First-principles data

orthorhombic Ba2 H8 O8 Pt1 [Pbca, no. 61] was studied in r²SCAN + spin-orbit coupling, where its energy separation of the spin-split valence bands equals 0.00 meV, its spin-splitting parameter α of the valence band equals 0.00 eV Å, its CB spin splitting equals 0.00 meV and its spin-splitting parameter α of the conduction band equals 0.00 eV Å. Within r²SCAN + spin-orbit coupling, orthorhombic Ag2 P1 Rb1 Se4 [I222, no. 23] is found to have an energy separation of the spin-split valence bands of 0.00 meV and a CB spin splitting of 0.00 meV. monoclinic K5 Nb1 P4 Sr1 [Cc, no. 9] was studied in r²SCAN + spin-orbit coupling, where its energy separation of the spin-split valence bands equals 4 meV and its CB spin splitting equals 5 meV. monoclinic C₁₁H₁₅ClN₄ [P2₁, no. 4] was studied in r²SCAN + spin-orbit coupling, where its energy separation of the spin-split valence bands equals 3 meV and its CB spin splitting equals 0.00 meV. Within r²SCAN + spin-orbit coupling, orthorhombic zinc tellurite [Pnma, no. 62] is found to have an energy separation of the spin-split valence bands of 0.00 meV, a spin-splitting parameter α of the valence band of 0.00 eV Å, a CB spin splitting of 0.00 meV and a spin-splitting parameter α of the conduction band of 0.00 eV Å. C10H8BrN [P21/c] was studied in r²SCAN + spin-orbit coupling, where its energy separation of the spin-split valence bands equals 0.00 meV, its spin-splitting parameter α of the valence band equals 0.00 eV Å, its CB spin splitting equals 0.00 meV and its spin-splitting parameter α of the conduction band equals 0.00 eV Å. triclinic Hf3 Lu4 O12 [P1̄, no. 2] was studied in r²SCAN + spin-orbit coupling, where its energy separation of the spin-split valence bands equals 0.00 meV, its spin-splitting parameter α of the valence band equals 0.00 eV Å, its CB spin splitting equals 0.00 meV and its spin-splitting parameter α of the conduction band equals 0.00 eV Å. Within r²SCAN + spin-orbit coupling, C15H19ClN2Pd [P-1] is found to have an energy separation of the spin-split valence bands of 0.00 meV, a spin-splitting parameter α of the valence band of 0.00 eV Å, a CB spin splitting of 0.00 meV and a spin-splitting parameter α of the conduction band of 0.00 eV Å.